Calculated properties

[r2SCAN+rVV10] CsSn2I5 (C2/m): minimum optical vibrational frequency = 16 1/cm, maximum phonon frequency ω_max at Γ (with NAC) = 149 1/cm, frequency of Cs vibrating in phase with its periodic images = 37 1/cm